DFT results

At the r2SCAN level, LaMnAl11 (C2/m) shows a ⟨V_Bader⟩(La) of 22.2 Å3, a ⟨V_Bader⟩(Mn) of 18.6 Å3 and a ⟨V_Bader⟩(Al) of 16.6 Å3. According to r2SCAN, RaHg5 (P6/mmm) has a ⟨V_Bader⟩(Ra) of 31.4 Å3 and a ⟨V_Bader⟩(Hg) of 29.5 Å3.